Computed values

Compound & Symmetry & Theory & Remark & E_f [eV/atom] \\
\hline
Al1 Ga4 N2 P2 Sb1 & Imm2 & HSE06 & - & -0.3 \\
Ca15Bi32MgO64 & C2/m & r2SCAN+rVV10 & - & -1.9 \\
Co1 O8 S2 & C2/m & r2SCAN+U+rVV10 & - & -1.2 \\
Cr-Ir compound Cr7Ir & P4/mmm & r²SCAN & doubtful & 0.0 \\
barium gallium germanide Ba3Ga2Ge4 & Cmcm & r²SCAN & - & -0.6 \\
barium strontium zinc germanide BaSrZnGe & F-43m & r²SCAN & - & -0.4 \\
Cr5Ge3 & I4/mcm & B3LYP & - & 0.1 \\
cesium potassium chloride CsKCl2 & R-3m & r2SCAN+rVV10 & - & -2.3 \\